DFT results

## ScMgZrAg in P4mm
r²SCAN results
reflectivity for light of wavelength 450 nm: 63 %
reflectivity for light of wavelength 550 nm: 61 %
reflectivity for light of wavelength 633 nm: 66 %
reflectivity for light of wavelength 650 nm: 67 %

## MoSi2-type Au2Al in I4/mmm, (101) surface, ending in half a plane of Al over Au
r²SCAN results
surface energy per unit area: 1.1 J/m^2

## KY2NbO6 in R3
MACE-MPA-0 (machine-learned potential) results
elastic stiffness constant C44: 39.22 GPa
ν (Hill average): 0.304
vL (polycrystal): 5.993 km/s
polycrystalline shear wave velocity: 3.181 km/s
Debye temperature from elastic constants: 426.9 K

## a-SiC0.156N0.406 (mass density 2.445 g cm⁻³)
r2SCAN+rVV10 results
remark: a learned potential made the glass; this method failed its lab check; its conductivities tend to be low
kAF (T = 300 K): 0.880 W/(m K)
thermal diffusivity a (T = 300 K): 0.491 mm²/s

## Hf2Pd2Sn in P4/mbm
r²SCAN results
hafnium 5d occupation number per atom: 2.9
EF-referenced center of mass of the occupied Hf 5d partial DOS: -2.87 eV
palladium 4d occupation number per atom: 9.2
EF-referenced center of mass of the occupied Pd 4d partial DOS: -4.25 eV
tin 5s occupation number per atom: 1.3
EF-referenced center of mass of the occupied Sn 5s partial DOS: -8.12 eV

## Sr18NiTi6Ge2O36 in Fmmm
r²SCAN results
shear modulus of elasticity: 81 GPa
tensile modulus: 203 GPa

## Sc4GePTe2 in P2/m
r²SCAN results
B0: 78 GPa

## KBeP3O9 in P2_12_12_1
r²SCAN results
vibrational free energy at 50 K: 100 meV per atom
vibrational free energy at 100 K: 99 meV per atom
vibrational free energy at 200 K: 91 meV per atom
vibrational free energy at 298 K: 77 meV per atom
vibrational free energy at 600 K: 5 meV per atom
vibrational free energy at 1000 K: -141 meV per atom

## Sc2ZrO in Cmmm
r²SCAN results
Sc–O nearest-neighbor distance: 2.15 Å
Zr–O nearest-neighbor distance: 2.54 Å
dNN(Zr–Zr): 3.15 Å

## TlIn2F7 in Imm2
derived from HSE06, and from the study of self-trapping (r2SCAN+rVV10, with the carrier's self-interaction removed), with any spin-orbit correction results
theoretical band gap (including any spin-orbit correction) minus the self-trapped hole level depth: 2.10 eV

## ErPt2Sn in P6_3/mmc
r²SCAN results
Pt–Sn nearest-neighbor distance: 2.72 Å
Er–Pt nearest-neighbor distance: 2.98 Å

## a-Si19.2Al10.3P4.8O65.8
r²SCAN results
remark: a learned potential made the glass
zero-frequency dielectric constant: 4.414

## NaDyTe2 in R-3m
r2SCAN+rVV10 results
heat of formation: -1.6 eV per atom

## irarsite (IrAsS) in P2_13, hole carriers
r2SCAN + spin-orbit coupling results
largest ratio of power factor to scattering time at 300 K: 20 ×10¹⁰ W/(m K² s)
largest ratio of power factor to scattering time at 600 K: 52 ×10¹⁰ W/(m K² s)
largest ratio of power factor to scattering time at 900 K: 74 ×10¹⁰ W/(m K² s)

## Na2NiH5 in P4/mmm
r²SCAN results
heat of formation: -0.3 eV per atom

## Ba24FeSn7O40 in C2
r2SCANh results
heat of formation: -2.5 eV per atom

## Sr3YRhO6 in R-3c
r²SCAN results
average Bader volume of Sr: 16.2 Å^3
average Bader volume of Y: 12.9 Å^3
average Bader volume of Rh: 11.5 Å^3
average Bader volume of O: 13.9 Å^3

## Nb5Cr4Fe(1 1 0) surface in P4/mmm, film thickness 4.3 Å
HSE results
remark: doubtful: it includes the strain energy of another functional's geometry
surface energy per unit area: 2.0 J/m^2

## LaScRhSi2(1 0 0) surface in I-4m2, film thickness 8.3 Å
GGA-PBEsol results
workfunction: 3.5 eV

## TlCuMnCl6 in C2
r2SCAN+U+rVV10 results
average volume per atom: 26 Å³ per atom

## Ge2BiSbSe5 in Cm
PET-MAD-S 1.6 (machine-learned potential) results
remark: without LO-TO splitting
ω_max(Γ): 204 cm⁻¹

## NASICON-type MgTi4(PO4)6
r²SCAN results
vibrational free energy at 50 K: 94 meV per atom
vibrational free energy at 100 K: 93 meV per atom
vibrational free energy at 200 K: 87 meV per atom
vibrational free energy at 298 K: 74 meV per atom
vibrational free energy at 600 K: 5 meV per atom
vibrational free energy at 1000 K: -138 meV per atom

## Rb24Pb7GeF48 in P1
r²SCAN results
average volume per atom: 20 Å³ per atom

## Ag2SnSiTe4 in Fmm2
r2SCAN + spin-orbit coupling results
remark: The undoped crystal's own electrons and holes change the coefficient by 10 μV/K or more up to 10¹⁸ per cm³ at 600 K and up to 10¹⁹ at 900 K, and the second set's often at heavier doping and lower temperature too. Those values, of which some even have their sign reversed, hang on the gap, and on giving electrons and holes the same relaxation time. r2SCAN usually makes a gap too narrow. HSE06 gives these bands a gap of 0.70 eV
undoped thermopower at 300 K with ∇T along c: -198 μV/K
undoped thermopower at 600 K with ∇T along c: -106 μV/K
undoped thermopower at 900 K with ∇T along c: -81 μV/K

## LiCa4F10 in C2/m
r²SCAN results
onset of opposite-spin states below the top of the valence band: 0.08 eV
opposite-spin conduction band edge above the CBM: 6.24 eV

## Ag3Sc3TiSe8 in R-3m
r²SCAN results
elastic stiffness C11: 111 GPa
elastic stiffness C12: 37.1 GPa
elastic stiffness C13: 41.1 GPa
elastic stiffness C33: 77.9 GPa
elastic stiffness C44: 5.4 GPa
elastic stiffness C14: -3.7 GPa

## Hf3ZrCl8 in Cm
LMBJ results
theoretical VBM–CBM gap: 1.2 eV

## Rh2PdSn in Fm-3m
r2SCAN + spin-orbit coupling results
Rh orbital moment for magnetization along the a axis: 0.029 μ_B
Pd orbital moment for magnetization along the a axis: 0.017 μ_B

## InP–In0.5Ga0.5As heterointerface on a (110) InP substrate
HSE06 + spin-orbit coupling results
conduction band offset (In0.5Ga0.5As relative to InP): -0.295 eV
valence band offset (InP relative to In0.5Ga0.5As): -0.446 eV
theoretical Eg(InP): 1.38 eV
theoretical Eg(In0.5Ga0.5As): 0.644 eV

## BaZnBiSb in C2/m, neutral Sb-site vacancy (VSb), supercell size: 32 atoms
GGA-PBEsol results
D(E) averaged from about 0.4 eV below to about 0.4 eV above EF: 0.301 states/eV per atom

## Ba2CeCu2S5 in C2/m
r²SCAN results
effective electron mass in the b direction: 6.7 m0

## SnTa2O6 in C2/c, Ni on Ta's site, in the growth that favours it most
r2SCAN with HSE06 band edges results
E_form (EF at midgap): 1.23 eV